Simulation summary

| formula | space group | theory | result |
|---|---|---|---|
| orthorhombic BaCu<sub>3</sub>O<sub>4</sub> | Cmmm | r2SCAN+rVV10 | volume of the unit cell 234.4 Å³; number of formula units Z 2; volume per atom 14.65 Å³ |
| tetragonal InIrO | P-4m2 | DFT-r2SCAN | unit cell volume (Z = 4) 163.3 Å³ |
| tetragonal BaAuTl<sub>3</sub> | I4mm | DFT-r2SCAN | unit cell volume 303.5 Å³; number of atoms in the cell 10 |
| tetragonal TcAlSi | P4/nmm | HSEsol | cell volume V (Z = 2) 78.48 Å³ |
| orthorhombic ordered RbTa<sub>0.5</sub>Nb<sub>0.5</sub>O<sub>3</sub> | Imm2 | PET-MAD-S 1.6 (machine-learned potential) | unit-cell volume 271.5 Å³; number of atoms in the cell 20; volume per atom 13.58 Å³ |
| rhombohedral Pb<sub>3</sub>Si<sub>3</sub>N<sub>8</sub> | R3 | PET-MAD-S 1.6 (machine-learned potential) | volume of the conventional unit cell (hexagonal axes) 543.9 Å³; number of atoms in the cell 42 |
| rhombohedral MgTiN<sub>2</sub> | R-3m | DFT-HSE06 | unit cell volume (hexagonal axes) 116.2 Å³; number of atoms in the cell 12 |
| orthorhombic Pd<sub>2</sub>Cu<sub>3</sub>Au | Cmmm | DFT-r2SCAN | unit cell volume 163.7 Å³; number of atoms in the cell 12 |
| MoTi4CN4 | R3m | PET-OMat-S (machine-learned potential) | cell volume V (hexagonal axes) 294.5 Å³; number of atoms in the cell 30 |
| monoclinic Mg<sub>3</sub>FeGeO<sub>6</sub> | C2 | DFT-HSE06 | unit cell volume 220.7 Å³; number of atoms in the cell 22; volume per atom 10.03 Å³ |
| Fr4Na3AgS4 | C2/m | PET-MAD-S 1.6+D3(BJ) (machine-learned potential) | unit cell volume 832.9 Å³; number of atoms in the cell 24 |
| BiPd | Cmc21 | DFT-PBE | unit cell volume 701.0 Å³; number of atoms in the cell 32 |
| tetragonal ordered W<sub>0.5</sub>Mo<sub>0.5</sub>Pt<sub>2</sub> | P4/mmm | DFT-PBEsol | cell volume V (6 atoms) 90.12 Å³ |
| trigonal Y<sub>3</sub>BPI | P3m1 | DFT-r2SCAN | unit cell volume (6 atoms) 147.2 Å³ |
| monoclinic Pb<sub>2</sub>HgSTeSe | Cm | DFT-PBEsol | conventional cell volume (24 atoms) 665.3 Å³; volume per atom 27.72 Å³ |
| Nb3SnS8 | Cm | rev-vdW-DF2 | conventional cell volume (24 atoms) 480.5 Å³; volume per atom 20.02 Å³ |